Q: What does MACE-MPA-0+D3(BJ) (machine-learned potential) give for ScBi₃Sb₂Se₉ [No. 156]?
A: The shear modulus (Hill average) is 17.16 GPa, the Young's modulus (Hill average) is 44.74 GPa, the elastic constant C11 is 72.43 GPa, the elastic constant C12 is 27.84 GPa, the elastic constant C13 is 25.29 GPa and the elastic constant C33 is 47.89 GPa.